1. KLuO2 in P63/mmc: PET-OMAD-S (machine-learned potential) unit-cell volume (8 atoms) 118.0 Å³
2. MgRu2P in Cmcm: DFT-r2SCAN cell volume V 228.2 Å³, number of formula units Z 4, volume per atom 14.26 Å³